First-principles data

When ZrOsSi (space group Ima2) (species: Sb) is calculated with DFT-r2SCAN, the energy given off on taking up solid Sb is 0 eV per Sb atom and the mass that the first step takes up as Sb is 0.0 %.